Simulation summary

1. CrOF (P21/c, No. 14): r²SCAN+U formation energy -2.6 eV/atom
2. ordered InAs0.75P0.25 (P-43m, No. 215): r²SCAN+rVV10 formation energy -0.4 eV/atom
3. GaCd2AgO4 (Ama2, No. 40): SCAN+rVV10 (remark: doubtful: it includes the strain energy of another functional's geometry) formation energy -1.2 eV/atom
4. ordered Li3As0.5P0.5 (P-3m1, No. 164), 2/2 SL: PBEsol formation energy -0.7 eV/atom
5. Ba3Bi2MnO9 (P-3m1): r²SCAN+U formation energy -2.2 eV/atom
6. C21H40N8O11 (P1): r²SCAN+rVV10 formation energy -0.5 eV/atom
7. CuGdCaS3 (Cmcm, No. 63): r2SCAN formation energy -1.9 eV/atom
8. Au3CuPd (Cm, No. 8): LDA (remark: doubtful: it includes the strain energy of another functional's geometry) formation energy 0.0 eV/atom
9. Ru2Sc3Y2 (C2/m, No. 12): r2SCAN formation energy -0.4 eV/atom
10. W4N3 (Cmmm, No. 65): PET-MAD-S 1.6 (machine-learned potential) formation energy -0.2 eV/atom
11. chalcopyrite silver gallium ditelluride: optB86b-vdW formation energy -0.2 eV/atom; vs lab value: formation enthalpy = -119.6 kJ/mol (298 K, EMF)
12. Ni2Ti4O (Fd-3m, No. 227): vdW-DF3-opt2 formation energy -1.1 eV/atom
13. MnSrOS (Cmc21, No. 36): r2SCAN formation energy -2.2 eV/atom
14. CsHS3 (P21, No. 4): r²SCAN+SOC formation energy -0.6 eV/atom
15. chalcopyrite magnesium silicon diphosphide (I-42d, No. 122): LDA formation energy -0.4 eV/atom
16. Bi3Sn2Ag (Cc, No. 9): optB88-vdW (remark: doubtful: it includes the strain energy of another functional's geometry) formation energy 0.2 eV/atom
17. ordered AlP0.5As0.5 (R-3m, No. 166): PBEsol formation energy -0.3 eV/atom
18. CoSi2Al6 (P-62m, No. 189): HSE06 (remark: doubtful: it includes the strain energy of another functional's geometry) formation energy -0.1 eV/atom
19. ordered BaTe0.5Se2.5 (Cm, No. 8): r²SCAN+rVV10 formation energy -1.2 eV/atom
20. Mg8Ga3 (P-1): r2SCAN formation energy -0.1 eV/atom
21. Ni3CrSb4 (P-3m1, No. 164): r2SCAN formation energy -0.2 eV/atom
22. RbKPdC2 (P3m1): vdW-DF-C09 formation energy 0.0 eV/atom
23. LaIr3 (R-3m): PET-MAD (a learned potential that was trained on r²SCAN), at its own relaxed structure and not DFT's formation energy -0.5 eV/atom
24. potassium triborate (P21/c, No. 14): MS2 formation energy -2.5 eV/atom; vs lab value: K2B6O10 (phase not stated): formation enthalpy = -1107.4 kcal/mol (polycrystal, 298 K, solution calorimetry)
25. ordered In0.625Ga0.375P (R3m, No. 160): LDA (remark: doubtful: it includes the strain energy of another functional's geometry) formation energy -0.3 eV/atom
26. Rb3AlH6 (Fm-3m): WC formation energy -0.2 eV/atom
27. Ni3CoTa2 (R-3m, No. 166): mBEEF formation energy -0.2 eV/atom
28. SnAuSr (Pnma, No. 62): r2SCAN formation energy -0.8 eV/atom
29. potassium auride (Pm-3m, No. 221): r²SCAN+rVV10 formation energy -0.2 eV/atom
30. FeYBN (P4/nmm, No. 129): r2SCAN formation energy -1.1 eV/atom
31. SnCo2FeN (P4/mmm, No. 123): r2SCAN formation energy 0.1 eV/atom
32. Ta4Ti2N3 (Cm, No. 8): LAK (remark: doubtful: it includes the strain energy of another functional's geometry) formation energy -1.1 eV/atom